- ordered Ba<sub>0.25</sub>Ca<sub>0.75</sub>Se [P6<sub>3</sub>/mmc, no. 194], at 600 K: r2SCAN+rVV10 lattice thermal conductivity along the a axis within a single 100 nm grain 2.1 W/(m K), single-grain lattice thermal conductivity κ<sub>l</sub> (b axis, 100 nm grain) 2.1 W/(m K), κ<sub>L</sub> ∥ c (within one 100 nm grain) 1.6 W/(m K)
- YLaO<sub>2</sub>Se [P2<sub>1</sub>/m, no. 11], at 300 K: DFT (r2SCAN) median phonon MFP for thermal transport 27 nm, κ-weighted median phonon speed 2.5 km s⁻¹, τ<sub>median</sub> of heat-conducting phonons 11 ps
- C6H4O2NBr [P-1]: r2SCAN+rVV10 shifted to the HSE06 gap long-wavelength index of refraction 1.90, clamped-ion dielectric permittivity ε(∞) 3.60, refractive index at 589 nm 1.99, birefringence in the long-wavelength limit 0.643, birefringence at a wavelength of 589 nm 0.794, Abbe number 11
- YAM (Al<sub>2</sub>Y<sub>4</sub>O<sub>9</sub>): DFT (r2SCAN) average on-site IFC (Y) 224 N/m, average on-site IFC (Al) 482 N/m, average on-site IFC (O) 221 N/m
- orange HgI<sub>2</sub> [I4<sub>1</sub>/amd, no. 141], 2D form, 2 layers: HSE06+D3 cleavage energy 0.17 J/m^2
- cryolite-type GaNa<sub>3</sub>F<sub>6</sub>: DFT (r2SCAN) average volume of sodium atoms by Bader partitioning 8.1 Å^3, average volume of gallium atoms by Bader partitioning 6.4 Å^3, average volume of fluorine atoms by Bader partitioning 15.0 Å^3
- Ni<sub>12</sub>Gd<sub>6</sub>Si<sub>4</sub>H [Im-3m, no. 229]: DFT (r2SCAN) calculated band-gap energy 0.00 eV
- SrPdO3 [C2/m]: MACE-MPA-0 (machine-learned potential) G<sub>Hill</sub> 31.28 GPa, aggregate Young's modulus Y (VRH) 83.71 GPa, Poisson's ratio (Voigt–Reuss–Hill average) 0.338, isotropic aggregate V<sub>P</sub> 4.734 km s⁻¹, isotropic aggregate V<sub>S</sub> 2.341 km s⁻¹, Debye temperature Θ<sub>D</sub> from the average sound velocity 323.9 K
- MgKAsI<sub>6</sub> [P312, no. 149]: r2SCAN+rVV10 calculated smallest direct gap including spin–orbit coupling (SOC) 2.40 eV
- GaCo<sub>2</sub>CrC [P4/mmm, no. 123]: DFT (r2SCAN) magnetisation μ<sub>0M</sub> 0.79 T, electron spin polarisation at ε<sub>F</sub> -39 %
- Ga<sub>2</sub>Zn<sub>2</sub>Pt<sub>2</sub>Sc [R-3m, no. 166], neutral zinc on the scandium site (Zn<sub>Sc</sub>), 28-atom cell, from the pure elements: DFT (PBEsol) defect formation energy 2.23 eV
- Au<sub>3</sub>Rb<sub>3</sub>P<sub>2</sub> [R-3m, no. 166]: PBEsol, with HSE06's band energies acoustic-phonon contribution to the hole resistivity, to the nearest 5% 5 %, hole transport lifetime τ<sub>tr</sub> 5 fs, mobility of holes in the c direction for tetragonal, trigonal or hexagonal symmetry 12 cm²/(V s), mobility of holes along the most favourable axis, computed using full matrix elements 12 cm²/(V s), p-type Seebeck coefficient magnitude predicted by that model for 10¹⁸ carriers/cm³ 560 uV/K, HSE06 valence-band density-of-states mass 2.22 m_e